{"formula": "P5N4Cl11", "sg": "P1", "xc": "r2SCAN+D4", "magnetic moment [μB per formula unit]": 0.00}
{"formula": "LiNO3", "sg": "R-3c", "xc": "r2SCANh", "net magnetic moment [μB/formula unit]": 0.00}
{"formula": "AuBaO2", "sg": "C2/m", "xc": "r²SCAN", "total spin moment [μB/formula unit]": 0.00}
{"formula": "O7Pt2Y2", "sg": "Fd-3m", "xc": "r²SCAN", "total spin moment [μB/formula unit]": 0.00}
{"formula": "O12Ti6W", "sg": "R-3", "xc": "PBEsol+SOC", "remark": "another spin order may be lower", "net moment [μB/formula unit]": 2.87}
{"formula": "Ni3O12PbTi4", "sg": "Im-3", "xc": "r²SCAN", "remark": "another spin order may be lower", "net moment [μB/formula unit]": 6.0}
{"formula": "Na2Ce2Br7", "sg": "Imm2", "xc": "r2SCAN+U", "total spin moment per formula unit [μB]": 3.00}
{"formula": "V2CoNi3", "sg": "P4/mmm", "xc": "GGA-PBEsol", "remark": "another spin order may be lower", "net moment [μB per formula unit]": 2.37}
{"formula": "AsPb2Si", "sg": "R-3m", "xc": "optB86b-vdW", "net magnetic moment per formula unit [μB]": 0.00}
{"formula": "Co3Cu5", "sg": "R-3m", "xc": "GGA-PBEsol", "net moment [μB per formula unit]": 4.73}
{"formula": "MnSe", "sg": "Cmc21", "xc": "WC", "net moment [μB/formula unit]": 0.00}
{"formula": "MnNi4", "sg": "C2/m", "xc": "r²SCAN", "remark": "another spin order may be lower", "net magnetic moment [μB/formula unit]": 6.57}
{"formula": "ClF4Li2Mn", "sg": "C2/m", "xc": "r²SCAN", "net moment [μB per formula unit]": 0.00}
{"formula": "NiBe4Al", "sg": "F-43m", "xc": "r²SCAN", "total spin moment per formula unit [μB]": 0.00}
{"formula": "Bi3NiO6", "sg": "P-1", "xc": "r2SCAN+U+rVV10", "total magnetic moment [μB per formula unit]": 0.00}
{"formula": "EuH2", "sg": "Pnma", "xc": "GGA-PBEsol", "total spin moment per formula unit [μB]": 7.00}
{"formula": "K2S3Sn", "sg": "Pnma", "xc": "r²SCAN", "net magnetic moment [μB/formula unit]": 0.00}
{"formula": "PaPtGa", "sg": "F-43m", "xc": "r²SCAN", "magnetic moment [μB/formula unit]": 0.00}
{"formula": "Eu3InP3", "sg": "Pnma", "xc": "r2SCAN+rVV10", "total magnetic moment per formula unit [μB]": 20.99}
{"formula": "Cu3SbSn2", "sg": "P63/mmc", "xc": "r²SCAN", "total magnetic moment [μB per formula unit]": 0.00}
{"formula": "CdNa2Se2", "sg": "Cmc21", "xc": "r2SCAN+rVV10", "total magnetic moment [μB/formula unit]": 0.00}
{"formula": "CoPd", "sg": "P4/mmm", "xc": "SCAN", "net moment [μB per formula unit]": 2.31}
{"formula": "As2Ge5Zn", "sg": "P2", "xc": "r2SCAN+rVV10", "total magnetic moment [μB per formula unit]": 0.00}
{"formula": "ZnInPTe", "sg": "Pmn21", "xc": "r2SCAN+rVV10", "magnetic moment per formula unit [μB]": 0.00}
{"formula": "Ga2Mn2S5", "sg": "P-3m1", "xc": "GGA-PBE", "magnetic moment per formula unit [μB]": 0.00}
{"formula": "Zr2Co3Ni3", "sg": "Pmmm", "xc": "r²SCAN", "remark": "another spin order may be lower", "net moment per formula unit [μB]": 2.44}
{"formula": "ScHf4Ag2B8", "sg": "P3m1", "xc": "r²SCAN", "net moment [μB per formula unit]": 0.00}
{"formula": "CsS2Tb", "sg": "P63/mmc", "xc": "r2SCAN+rVV10", "remark": "4f moments left out", "magnetic moment per formula unit [μB]": 0.00}
{"formula": "CoFeGe4Mn2Y2", "sg": "C222", "xc": "HSE", "remark": "another spin order may be lower", "net moment [μB per formula unit]": 12.50}
{"formula": "ZnBeGeSiN4", "sg": "Pmn21", "xc": "HSE", "total spin moment [μB per formula unit]": 0.00}
{"formula": "BiSn2Te4", "sg": "R-3m", "xc": "GGA-PBEsol", "total spin moment [μB per formula unit]": 0.00}
{"formula": "NbVS4", "sg": "P-6m2", "xc": "DFT-LDA", "remark": "another spin order may be lower", "net moment per formula unit [μB]": 0.67}